{"formula": "CaIrInSn", "sg": "Cmc2_1", "xc": "r²SCAN", "compression modulus [GPa]": 82}
{"formula": "CoSnAs", "sg": "P21/c", "xc": "r²SCAN", "ε_1 at 633 nm": 7.9, "Im(ε) at 633 nm": 28}
{"formula": "scheelite lutetium orthovanadate", "case": "under biaxial strain of +0.8% in the (001) plane", "observed": "LuVO4 (zircon-type, I41/amd): density = 6.266 g/cm³ (single crystal, 296 K, X-ray density, single-crystal X-ray diffraction)", "xc": "HSE", "unit-cell parameter a [Å]": 5.022, "c lattice constant [Å]": 10.99, "mass density [g/cc]": 6.945, "mean nearest-neighbor separation [Å]": 1.821, "minimum distance from Lu to its nearest neighbors [Å]": 2.341, "longest center-to-vertex distance in the Lu coordination polyhedron [Å]": 2.351}
{"formula": "Ti6ON", "sg": "P-31c", "xc": "r2SCAN, with independent particles", "film extinction coefficient at 248 nm": 2.45, "n (film, λ = 248 nm)": 1.70}
{"formula": "amorphous In31Ga29Zn29Sn11 oxide", "xc": "r²SCAN", "remark": "a learned potential made the glass", "static dielectric constant ε_0": 13.3}
{"formula": "melt-quenched amorphous Te86Ag14", "xc": "r2SCAN+rVV10", "remark": "a learned potential made the glass", "ρ [g/cc]": 6.333, "Young modulus [GPa]": 25.252, "⟨CN⟩": 3.153, "average bond distance [Å]": 2.884, "formation energy per atom (E_form) [eV/atom]": 0.088}
{"formula": "ordered Cs0.5Na0.5ClO4", "sg": "R-3m", "xc": "r²SCAN", "energy separation ΔE to the next valence band [eV]": 0.00}
{"formula": "SrY2MnN4", "sg": "Cmcm", "xc": "r²SCAN", "unscreened plasma frequency [eV]": 1.83, "rms Fermi velocity ⟨v_F²⟩^(1/2) [×10⁵ m/s]": 4.16, "ρλ [×10⁻¹⁶ Ω m²]": 63.3, "lowest Drude plasma frequency [eV]": 0.56, "ω_p,max [eV]": 3.07, "ρλ product along the best axis [×10⁻¹⁶ Ω m²]": 23.2}
{"formula": "rutile magnesium fluoride", "observed": "cohesive energy = 363.7 kcal/mol (298 K), density = 3.2 g/cm³ (polycrystal, hot-pressed)", "xc": "r²SCAN", "E_above_hull [meV atom⁻¹]": 0.0, "cohesive energy (E_coh) [eV/atom]": 4.99, "mass density [g/cc]": 3.18}
{"formula": "TaNb4Ni4P4", "sg": "I4/m", "xc": "r²SCAN", "ΔE_f [eV/atom]": -0.9}
{"formula": "NaCa2Ga2N2F", "sg": "Cmcm", "xc": "r²SCAN", "calculated VBM–CBM gap [eV]": 0.0}
{"formula": "Zr2Pd2GaSb", "sg": "I-42d", "xc": "r²SCAN", "static k value": 23}
{"formula": "Y2MnCoSi2", "sg": "P-4m2", "xc": "r²SCAN", "magnetisation μ_0M [T]": 0.27, "spin polarization ratio at the Fermi level [%]": -58}
{"formula": "SiH", "sg": "P-3m1", "xc": "HSE", "calculated VBM–CBM gap [eV]": 2.7}
{"formula": "CaIrSi", "sg": "P4/nmm", "xc": "r²SCAN", "shear modulus μ [GPa]": 57.7, "Young modulus [GPa]": 140, "Poisson ratio": 0.21, "mass density [g/cc]": 7.33, "bulk modulus of elasticity [GPa]": 68.2, "universal elastic anisotropy (A_U)": 1.7}
{"formula": "Ba2VO4", "sg": "I4/mmm", "xc": "optB88-vdW", "volume per atom [A^3/atom]": 15}